{"formula": "W3Co3C", "sg": "Fd-3m", "xc": "r²SCAN", "N(E_F) including spin-orbit coupling [per eV per atom]": 0.76, "E_coh (SOC) [eV atom⁻¹]": 6.27}
{"formula": "Pd3S(001) [Cmcm]/Cu(111) [Fm-3m], fit 3", "xc": "r2SCAN+rVV10", "minimum distance across the interface d_min [Å]": 2.31}